Boltzmann equation in PET-MAD, on a structure that the potential relaxed and DFT didn't gives CuCoO$_2$ delafossite (temperature: 300) an average lattice thermal conductivity at 300 K from the Boltzmann transport equation with a machine-learned potential of 104.51 W m⁻¹ K⁻¹, a maximum directional lattice thermal conductivity κ$_{lat}$ at T = 300 K (BTE with MLIP force constants) of 111.7 W m⁻¹ K⁻¹, a lattice thermal conductivity along the least conductive direction at 300 K (BTE, machine-learned potential) of 100.92 W m⁻¹ K⁻¹, a κ$_{ph}$ anisotropy ratio (max/min, 300 K, MLFF + BTE) of 1.11, an average isotopically pure lattice thermal conductivity at 300 K (BTE, machine-learning potential) of 107.37 W m⁻¹ K⁻¹ and a mean relative phonon linewidth at 300 K (BTE, machine-learning potential) of 1.6 %.
Boltzmann equation in PET-MAD, on a structure that the potential relaxed and DFT didn't gives monoclinic OsSbP (space group P2/m) (temperature: 300) an average lattice thermal conductivity at 300 K from the Boltzmann transport equation with a machine-learned potential of 12.58 W m⁻¹ K⁻¹, a maximum directional lattice thermal conductivity κ$_{lat}$ at T = 300 K (BTE with MLIP force constants) of 15.20 W m⁻¹ K⁻¹, a lattice thermal conductivity along the least conductive direction at 300 K (BTE, machine-learned potential) of 8.66 W m⁻¹ K⁻¹, a κ$_{ph}$ anisotropy ratio (max/min, 300 K, MLFF + BTE) of 1.75, an average isotopically pure lattice thermal conductivity at 300 K (BTE, machine-learning potential) of 12.71 W m⁻¹ K⁻¹ and a mean relative phonon linewidth at 300 K (BTE, machine-learning potential) of 0.9 %.
Boltzmann equation in PET-MAD, on a structure that the potential relaxed and DFT didn't gives rhombohedral Hg$_2$Pd$_3$O$_8$ (space group R$\bar{3}$m) (temperature: 300) an average lattice thermal conductivity at 300 K from the Boltzmann transport equation with a machine-learned potential of 6.56 W m⁻¹ K⁻¹, a maximum directional lattice thermal conductivity κ$_{lat}$ at T = 300 K (BTE with MLIP force constants) of 7.82 W m⁻¹ K⁻¹, a lattice thermal conductivity along the least conductive direction at 300 K (BTE, machine-learned potential) of 4.03 W m⁻¹ K⁻¹, a κ$_{ph}$ anisotropy ratio (max/min, 300 K, MLFF + BTE) of 1.94, an average isotopically pure lattice thermal conductivity at 300 K (BTE, machine-learning potential) of 6.64 W m⁻¹ K⁻¹ and a mean relative phonon linewidth at 300 K (BTE, machine-learning potential) of 1.3 %.
Boltzmann equation in PET-MAD, on a structure that the potential relaxed and DFT didn't predicts that cubic K$_2$TaSbO$_6$ (space group Fm$\bar{3}$m) (temperature: 300, grain: 20) has an average lattice thermal conductivity at 300 K from the Boltzmann transport equation with a machine-learned potential of 20.26 W m⁻¹ K⁻¹, a maximum directional lattice thermal conductivity κ$_{lat}$ at T = 300 K (BTE with MLIP force constants) of 20.26 W m⁻¹ K⁻¹, a lattice thermal conductivity along the least conductive direction at 300 K (BTE, machine-learned potential) of 20.26 W m⁻¹ K⁻¹, a κ$_{ph}$ anisotropy ratio (max/min, 300 K, MLFF + BTE) of 1.00, an average isotopically pure lattice thermal conductivity at 300 K (BTE, machine-learning potential) of 20.48 W m⁻¹ K⁻¹ and a mean relative phonon linewidth at 300 K (BTE, machine-learning potential) of 0.9 %.
Boltzmann equation in PET-MAD, on a structure that the potential relaxed and DFT didn't predicts that La2Th2O4Te3 (space group I4/mmm) (temperature: 300) has an average lattice thermal conductivity at 300 K from the Boltzmann transport equation with a machine-learned potential of 5.88 W m⁻¹ K⁻¹, a maximum directional lattice thermal conductivity κ$_{lat}$ at T = 300 K (BTE with MLIP force constants) of 8.30 W m⁻¹ K⁻¹, a lattice thermal conductivity along the least conductive direction at 300 K (BTE, machine-learned potential) of 1.04 W m⁻¹ K⁻¹, a κ$_{ph}$ anisotropy ratio (max/min, 300 K, MLFF + BTE) of 7.96, an average isotopically pure lattice thermal conductivity at 300 K (BTE, machine-learning potential) of 6.02 W m⁻¹ K⁻¹ and a mean relative phonon linewidth at 300 K (BTE, machine-learning potential) of 1.2 %.
Boltzmann equation in PET-MAD, on a structure that the potential relaxed and DFT didn't predicts that KYZn2Sb2 (space group P63/mmc) (temperature: 300) has an average lattice thermal conductivity at 300 K from the Boltzmann transport equation with a machine-learned potential of 2.68 W m⁻¹ K⁻¹, a maximum directional lattice thermal conductivity κ$_{lat}$ at T = 300 K (BTE with MLIP force constants) of 3.48 W m⁻¹ K⁻¹, a lattice thermal conductivity along the least conductive direction at 300 K (BTE, machine-learned potential) of 1.09 W m⁻¹ K⁻¹, a κ$_{ph}$ anisotropy ratio (max/min, 300 K, MLFF + BTE) of 3.19, an average isotopically pure lattice thermal conductivity at 300 K (BTE, machine-learning potential) of 2.72 W m⁻¹ K⁻¹ and a mean relative phonon linewidth at 300 K (BTE, machine-learning potential) of 1.4 %.
Boltzmann equation in PET-OMAD (on a structure that the potential relaxed and DFT didn't) gives ScGaSeS2 (space group Pmn21) (temperature: 300) an average lattice thermal conductivity at 300 K from the Boltzmann transport equation with a machine-learned potential of 5.50 W m⁻¹ K⁻¹, a maximum directional lattice thermal conductivity κ$_{lat}$ at T = 300 K (BTE with MLIP force constants) of 8.90 W m⁻¹ K⁻¹, a lattice thermal conductivity along the least conductive direction at 300 K (BTE, machine-learned potential) of 2.40 W m⁻¹ K⁻¹, a κ$_{ph}$ anisotropy ratio (max/min, 300 K, MLFF + BTE) of 3.65, an average isotopically pure lattice thermal conductivity at 300 K (BTE, machine-learning potential) of 5.60 W m⁻¹ K⁻¹ and a mean relative phonon linewidth at 300 K (BTE, machine-learning potential) of 1.3 %.
Boltzmann equation in PET-MAD, on a structure that the potential relaxed and DFT didn't predicts that orthorhombic PbHfS$_3$ (space group Pnma) (temperature: 300) has an average lattice thermal conductivity at 300 K from the Boltzmann transport equation with a machine-learned potential of 1.11 W m⁻¹ K⁻¹, a maximum directional lattice thermal conductivity κ$_{lat}$ at T = 300 K (BTE with MLIP force constants) of 1.14 W m⁻¹ K⁻¹, a lattice thermal conductivity along the least conductive direction at 300 K (BTE, machine-learned potential) of 1.07 W m⁻¹ K⁻¹, a κ$_{ph}$ anisotropy ratio (max/min, 300 K, MLFF + BTE) of 1.07, an average isotopically pure lattice thermal conductivity at 300 K (BTE, machine-learning potential) of 1.12 W m⁻¹ K⁻¹ and a mean relative phonon linewidth at 300 K (BTE, machine-learning potential) of 5.8 %.
Boltzmann equation in PET-MAD, on a structure that the potential relaxed and DFT didn't predicts that orthorhombic P$_2$S (space group Imm2) (temperature: 300) has an average lattice thermal conductivity at 300 K from the Boltzmann transport equation with a machine-learned potential of 6.31 W m⁻¹ K⁻¹, a maximum directional lattice thermal conductivity κ$_{lat}$ at T = 300 K (BTE with MLIP force constants) of 9.98 W m⁻¹ K⁻¹, a lattice thermal conductivity along the least conductive direction at 300 K (BTE, machine-learned potential) of 3.59 W m⁻¹ K⁻¹, a κ$_{ph}$ anisotropy ratio (max/min, 300 K, MLFF + BTE) of 2.78, an average isotopically pure lattice thermal conductivity at 300 K (BTE, machine-learning potential) of 6.33 W m⁻¹ K⁻¹ and a mean relative phonon linewidth at 300 K (BTE, machine-learning potential) of 1.1 %.
Boltzmann equation in PET-MAD, on a structure that the potential relaxed and DFT didn't gives trigonal Y$_2$HgO$_4$ (space group P$\bar{3}$m1) (temperature: 300) an average lattice thermal conductivity at 300 K from the Boltzmann transport equation with a machine-learned potential of 7.44 W m⁻¹ K⁻¹, an average isotopically pure lattice thermal conductivity at 300 K (BTE, machine-learning potential) of 7.49 W m⁻¹ K⁻¹, a mean relative phonon linewidth at 300 K (BTE, machine-learning potential) of 2.0 %, a ratio of coherences' conductivity κ$_C$ to total lattice thermal conductivity at 300 K (Boltzmann equation, machine-learned force field) of 2 %, a MLIP-BTE ratio of four-phonon to total scattering for heat-conducting modes at T = 300 K of 4 % and a κ-weighted median phonon MFP (MLIP, BTE, 300 K) of 53.8 nm.
Boltzmann equation in PET-MAD, on a structure that the potential relaxed and DFT didn't predicts that rhombohedral NaRhO$_2$ (space group R$\bar{3}$m) (temperature: 300, grain: 20) has an average lattice thermal conductivity at 300 K from the Boltzmann transport equation with a machine-learned potential of 37.48 W m⁻¹ K⁻¹, a maximum directional lattice thermal conductivity κ$_{lat}$ at T = 300 K (BTE with MLIP force constants) of 51.05 W m⁻¹ K⁻¹, a lattice thermal conductivity along the least conductive direction at 300 K (BTE, machine-learned potential) of 10.33 W m⁻¹ K⁻¹, a κ$_{ph}$ anisotropy ratio (max/min, 300 K, MLFF + BTE) of 4.94, an average isotopically pure lattice thermal conductivity at 300 K (BTE, machine-learning potential) of 37.50 W m⁻¹ K⁻¹ and a mean relative phonon linewidth at 300 K (BTE, machine-learning potential) of 1.2 %.
Boltzmann equation in PET-OMAD (on a structure that the potential relaxed and DFT didn't) gives marcasite-type ruthenium diantimonide (temperature: 300) an average lattice thermal conductivity at 300 K from the Boltzmann transport equation with a machine-learned potential of 20.40 W m⁻¹ K⁻¹, a maximum directional lattice thermal conductivity κ$_{lat}$ at T = 300 K (BTE with MLIP force constants) of 21.00 W m⁻¹ K⁻¹, a lattice thermal conductivity along the least conductive direction at 300 K (BTE, machine-learned potential) of 19.4 W m⁻¹ K⁻¹, a κ$_{ph}$ anisotropy ratio (max/min, 300 K, MLFF + BTE) of 1.08, an average isotopically pure lattice thermal conductivity at 300 K (BTE, machine-learning potential) of 21.10 W m⁻¹ K⁻¹ and a mean relative phonon linewidth at 300 K (BTE, machine-learning potential) of 0.4 %.
Boltzmann equation in PET-MAD (on a structure that the potential relaxed and DFT didn't) gives tetragonal LaZnSbO (space group P4/nmm) (temperature: 300) an average lattice thermal conductivity at 300 K from the Boltzmann transport equation with a machine-learned potential of 2.80 W m⁻¹ K⁻¹, a maximum directional lattice thermal conductivity κ$_{lat}$ at T = 300 K (BTE with MLIP force constants) of 3.70 W m⁻¹ K⁻¹, a lattice thermal conductivity along the least conductive direction at 300 K (BTE, machine-learned potential) of 1.20 W m⁻¹ K⁻¹, a κ$_{ph}$ anisotropy ratio (max/min, 300 K, MLFF + BTE) of 3.15, an average isotopically pure lattice thermal conductivity at 300 K (BTE, machine-learning potential) of 2.80 W m⁻¹ K⁻¹ and a mean relative phonon linewidth at 300 K (BTE, machine-learning potential) of 2.8 %.
Boltzmann equation in PET-MAD, on a structure that the potential relaxed and DFT didn't gives orthorhombic Ba$_2$CdP$_2$ (space group Cmc2$_1$) (temperature: 300) an average lattice thermal conductivity at 300 K from the Boltzmann transport equation with a machine-learned potential of 1.76 W m⁻¹ K⁻¹, a maximum directional lattice thermal conductivity κ$_{lat}$ at T = 300 K (BTE with MLIP force constants) of 2.51 W m⁻¹ K⁻¹, a lattice thermal conductivity along the least conductive direction at 300 K (BTE, machine-learned potential) of 1.12 W m⁻¹ K⁻¹, a κ$_{ph}$ anisotropy ratio (max/min, 300 K, MLFF + BTE) of 2.24, an average isotopically pure lattice thermal conductivity at 300 K (BTE, machine-learning potential) of 1.77 W m⁻¹ K⁻¹ and a mean relative phonon linewidth at 300 K (BTE, machine-learning potential) of 2.0 %.
Boltzmann equation in PET-MAD, on a structure that the potential relaxed and DFT didn't gives Sb2O3 (space group C2/m) (temperature: 300) an average lattice thermal conductivity at 300 K from the Boltzmann transport equation with a machine-learned potential of 4.26 W m⁻¹ K⁻¹, a maximum directional lattice thermal conductivity κ$_{lat}$ at T = 300 K (BTE with MLIP force constants) of 10.09 W m⁻¹ K⁻¹, a lattice thermal conductivity along the least conductive direction at 300 K (BTE, machine-learned potential) of 1.01 W m⁻¹ K⁻¹, a κ$_{ph}$ anisotropy ratio (max/min, 300 K, MLFF + BTE) of 10.02, an average isotopically pure lattice thermal conductivity at 300 K (BTE, machine-learning potential) of 4.27 W m⁻¹ K⁻¹ and a mean relative phonon linewidth at 300 K (BTE, machine-learning potential) of 3.9 %.
Boltzmann equation in PET-OMat, on a structure that the potential relaxed and DFT didn't gives tetragonal CeThN$_2$Te (space group P4/nmm) (temperature: 300) an average lattice thermal conductivity at 300 K from the Boltzmann transport equation with a machine-learned potential of 8.09 W m⁻¹ K⁻¹, a maximum directional lattice thermal conductivity κ$_{lat}$ at T = 300 K (BTE with MLIP force constants) of 11.41 W m⁻¹ K⁻¹, a lattice thermal conductivity along the least conductive direction at 300 K (BTE, machine-learned potential) of 1.45 W m⁻¹ K⁻¹, a κ$_{ph}$ anisotropy ratio (max/min, 300 K, MLFF + BTE) of 7.89, an average isotopically pure lattice thermal conductivity at 300 K (BTE, machine-learning potential) of 8.24 W m⁻¹ K⁻¹ and a mean relative phonon linewidth at 300 K (BTE, machine-learning potential) of 1.3 %.
Boltzmann equation in PET-MAD, on a structure that the potential relaxed and DFT didn't gives monoclinic CaGaF$_5$ (space group C2/c) (temperature: 300) an average lattice thermal conductivity at 300 K from the Boltzmann transport equation with a machine-learned potential of 2.31 W m⁻¹ K⁻¹, a maximum directional lattice thermal conductivity κ$_{lat}$ at T = 300 K (BTE with MLIP force constants) of 2.99 W m⁻¹ K⁻¹, a lattice thermal conductivity along the least conductive direction at 300 K (BTE, machine-learned potential) of 1.57 W m⁻¹ K⁻¹, a κ$_{ph}$ anisotropy ratio (max/min, 300 K, MLFF + BTE) of 1.91, an average isotopically pure lattice thermal conductivity at 300 K (BTE, machine-learning potential) of 2.32 W m⁻¹ K⁻¹ and a mean relative phonon linewidth at 300 K (BTE, machine-learning potential) of 6.5 %.
Boltzmann equation in PET-MAD, on a structure that the potential relaxed and DFT didn't gives orthorhombic KAlSiS$_4$ (space group I222) (temperature: 300) an average lattice thermal conductivity at 300 K from the Boltzmann transport equation with a machine-learned potential of 2.85 W m⁻¹ K⁻¹, a maximum directional lattice thermal conductivity κ$_{lat}$ at T = 300 K (BTE with MLIP force constants) of 7.32 W m⁻¹ K⁻¹, a lattice thermal conductivity along the least conductive direction at 300 K (BTE, machine-learned potential) of 0.55 W m⁻¹ K⁻¹, a κ$_{ph}$ anisotropy ratio (max/min, 300 K, MLFF + BTE) of 13.33, an average isotopically pure lattice thermal conductivity at 300 K (BTE, machine-learning potential) of 2.89 W m⁻¹ K⁻¹ and a mean relative phonon linewidth at 300 K (BTE, machine-learning potential) of 3.8 %.
Boltzmann equation in PET-MAD, on a structure that the potential relaxed and DFT didn't gives monoclinic PdSeS (space group P2$_1$/c) (temperature: 300) an average lattice thermal conductivity at 300 K from the Boltzmann transport equation with a machine-learned potential of 14.05 W m⁻¹ K⁻¹, a maximum directional lattice thermal conductivity κ$_{lat}$ at T = 300 K (BTE with MLIP force constants) of 24.32 W m⁻¹ K⁻¹, a lattice thermal conductivity along the least conductive direction at 300 K (BTE, machine-learned potential) of 0.59 W m⁻¹ K⁻¹, a κ$_{ph}$ anisotropy ratio (max/min, 300 K, MLFF + BTE) of 41.54, an average isotopically pure lattice thermal conductivity at 300 K (BTE, machine-learning potential) of 14.66 W m⁻¹ K⁻¹ and a mean relative phonon linewidth at 300 K (BTE, machine-learning potential) of 0.7 %.
Boltzmann equation in PET-MAD (on a structure that the potential relaxed and DFT didn't) gives tetragonal La$_2$ThO$_4$Se (space group P4/mmm) (temperature: 300) an average lattice thermal conductivity at 300 K from the Boltzmann transport equation with a machine-learned potential of 6.20 W m⁻¹ K⁻¹, a maximum directional lattice thermal conductivity κ$_{lat}$ at T = 300 K (BTE with MLIP force constants) of 8.40 W m⁻¹ K⁻¹, a lattice thermal conductivity along the least conductive direction at 300 K (BTE, machine-learned potential) of 1.90 W m⁻¹ K⁻¹, a κ$_{ph}$ anisotropy ratio (max/min, 300 K, MLFF + BTE) of 4.43, an average isotopically pure lattice thermal conductivity at 300 K (BTE, machine-learning potential) of 6.30 W m⁻¹ K⁻¹ and a mean relative phonon linewidth at 300 K (BTE, machine-learning potential) of 2.0 %.
Boltzmann equation in PET-MAD, on a structure that the potential relaxed and DFT didn't predicts that RbAuO2 (space group Pmmm) (temperature: 300) has an average lattice thermal conductivity at 300 K from the Boltzmann transport equation with a machine-learned potential of 10.30 W m⁻¹ K⁻¹, a maximum directional lattice thermal conductivity κ$_{lat}$ at T = 300 K (BTE with MLIP force constants) of 26.49 W m⁻¹ K⁻¹, a lattice thermal conductivity along the least conductive direction at 300 K (BTE, machine-learned potential) of 1.86 W m⁻¹ K⁻¹, a κ$_{ph}$ anisotropy ratio (max/min, 300 K, MLFF + BTE) of 14.26, an average isotopically pure lattice thermal conductivity at 300 K (BTE, machine-learning potential) of 10.34 W m⁻¹ K⁻¹ and a mean relative phonon linewidth at 300 K (BTE, machine-learning potential) of 2.0 %.
Boltzmann equation in PET-MAD, on a structure that the potential relaxed and DFT didn't gives trigonal BaLa$_2$ThO$_6$ (space group P$\bar{3}$m1) (temperature: 300) an average lattice thermal conductivity at 300 K from the Boltzmann transport equation with a machine-learned potential of 2.64 W m⁻¹ K⁻¹, a maximum directional lattice thermal conductivity κ$_{lat}$ at T = 300 K (BTE with MLIP force constants) of 2.94 W m⁻¹ K⁻¹, a lattice thermal conductivity along the least conductive direction at 300 K (BTE, machine-learned potential) of 2.02 W m⁻¹ K⁻¹, a κ$_{ph}$ anisotropy ratio (max/min, 300 K, MLFF + BTE) of 1.46, an average isotopically pure lattice thermal conductivity at 300 K (BTE, machine-learning potential) of 2.64 W m⁻¹ K⁻¹ and a mean relative phonon linewidth at 300 K (BTE, machine-learning potential) of 4.3 %.
Boltzmann equation in PET-MAD, on a structure that the potential relaxed and DFT didn't predicts that CaZnNCl (space group Cmcm) (temperature: 300) has an average lattice thermal conductivity at 300 K from the Boltzmann transport equation with a machine-learned potential of 7.11 W m⁻¹ K⁻¹, a maximum directional lattice thermal conductivity κ$_{lat}$ at T = 300 K (BTE with MLIP force constants) of 10.99 W m⁻¹ K⁻¹, a lattice thermal conductivity along the least conductive direction at 300 K (BTE, machine-learned potential) of 3.66 W m⁻¹ K⁻¹, a κ$_{ph}$ anisotropy ratio (max/min, 300 K, MLFF + BTE) of 3.00, an average isotopically pure lattice thermal conductivity at 300 K (BTE, machine-learning potential) of 7.54 W m⁻¹ K⁻¹ and a mean relative phonon linewidth at 300 K (BTE, machine-learning potential) of 1.6 %.
Boltzmann equation in PET-MAD, on a structure that the potential relaxed and DFT didn't gives CuInSnS4 (space group Imma) (temperature: 300) an average lattice thermal conductivity at 300 K from the Boltzmann transport equation with a machine-learned potential of 3.24 W m⁻¹ K⁻¹, a maximum directional lattice thermal conductivity κ$_{lat}$ at T = 300 K (BTE with MLIP force constants) of 3.71 W m⁻¹ K⁻¹, a lattice thermal conductivity along the least conductive direction at 300 K (BTE, machine-learned potential) of 2.80 W m⁻¹ K⁻¹, a κ$_{ph}$ anisotropy ratio (max/min, 300 K, MLFF + BTE) of 1.33, an average isotopically pure lattice thermal conductivity at 300 K (BTE, machine-learning potential) of 3.25 W m⁻¹ K⁻¹ and a mean relative phonon linewidth at 300 K (BTE, machine-learning potential) of 3.2 %.